AlYSi [I4$_1$md, no. 109] was studied in r2SCAN, where its density of states within about 0.2 eV of the Fermi level equals 0.114 states/eV per atom.

W4Rh [R-3m] was studied in r2SCAN, where its density of states within about 0.2 eV of the Fermi level equals 1.107 states/eV per atom, its Drude plasma energy (mean over directions) equals 5.253 eV, its Drude plasma energy (in the basal plane) equals 5.033 eV, its Drude plasma energy (along c) equals 5.668 eV, its resistivity times mean free path, ρλ (mean over directions) equals 7.670 10⁻¹⁶ Ω m² and its resistivity times mean free path, ρλ (in the basal plane) equals 8.076 10⁻¹⁶ Ω m².